First-principles data

Heusler InTiNi2
functional: r2SCAN meta-GGA
one-dimensional rms displacement of Ni atoms at 298 K: 0.112 Å
one-dimensional rms displacement of Ti atoms at 298 K: 0.078 Å
one-dimensional rms displacement of In atoms at 298 K: 0.091 Å

La2Co2O3S2 in I4/mmm
functional: WC
remark: not the ground state
electronic DOS in a window of about ±0.2 eV centered on the Fermi energy: 0.418 states/eV per atom
spin polarization near the Fermi level: -46.45 %
largest single-site spin moment (m_max): 2.351 Bohr magnetons

a-(SiO2)0.76(MgO)0.24
functional: r²SCAN+rVV10
remark: a learned potential made the glass
harmonic specific heat at 500 K: 0.993 kJ/(kg K)
harmonic specific heat at 600 K: 1.05 kJ/(kg K)

Sc2SrBa2O6 in #139, at 300 K
functional: r2SCAN meta-GGA
lattice thermal conductivity along the a axis: 4.8 W/(m·K)
LTC along the b-axis: 4.8 W/(m·K)
lattice thermal conductivity along [001]: 2.5 W/(m·K)

C2H8Li2N10O3 in #2
functional: r²SCAN+rVV10
C45: -5.2 GPa
C46: 0.5 GPa
C56: 1.2 GPa

Rh2Mg3Si in #227
functional: r2SCAN meta-GGA
plasma frequency: 2.55 eV
Fermi-surface rms average of v_F: 3.14 ×10⁵ m/s
product of resistivity and mean free path: 26.3 ×10⁻¹⁶ Ω m²

cubic zinc selenide (110)/double perovskite tricalcium tungstate (010) interface
functional: r²SCAN+rVV10 with HSE06 band edges
band offset VBM(ZnSe) − VBM(Ca3WO6): 2.35 eV
band offset CBM(ZnSe) − CBM(Ca3WO6): 0.0709 eV

RhO2 in P42/mnm
functional: r2SCAN meta-GGA
Δa/a (%) per 1% ΔV/V: 0.40
linear strain along c (%) per 1% increase in volume: 0.20

EuLiFr2Cl6 in #225
functional: r²SCAN+rVV10
Eu-projected spin moment magnitude from a calculation with spin-orbit coupling: 6.09 Bohr magnetons
net spin moment with SOC: 5.98 μB per formula unit

ordered AgIn0.5Ga0.5 in #160
functional: r2SCAN meta-GGA
spectral width of the hyperbolic regime: 0.00 eV
average interband ε₂ between 800 and 2500 nm: 45

MnAuInTe3 in Cmcm
functional: r²SCAN+rVV10
Au–Te nearest-neighbor distance: 2.64 Å
Mn–Te nearest-neighbor distance: 2.76 Å
Au–In nearest-neighbor distance: 2.81 Å

Na2YAgI6 in R3
functional: SOGGA
volume: 37 Å³/atom

Al4Zn2Ti3 in #12
functional: r2SCAN meta-GGA
avg. Bader vol. (Ti): 12.1 Å³
avg. Bader vol. (Zn): 20.8 Å³
avg. Bader vol. (Al): 15.4 Å³

HfZrTiTe6 in P3m1
functional: r²SCAN+rVV10
unit cell dimension a: 3.918 Å
c lattice constant: 20.00 Å
mass per unit volume: 6.766 g/cc
⟨d_NN⟩: 2.852 Å

Ba3Se2S in #71, at 300 K
functional: r²SCAN+rVV10
lattice thermal conductivity along the a axis within a single 100 nm grain: 3.5 W/(m·K)
b-axis lattice thermal conductivity of a single 100 nm grain: 3.6 W/(m·K)
κ_L along c in a single 100 nm grain: 3.0 W/(m·K)

WAsS2 in P3
functional: DD-r²SCANH with spin-orbit coupling
offset of the lowest direct gap above the band gap computed with DD-r²SCANH: 0.63 eV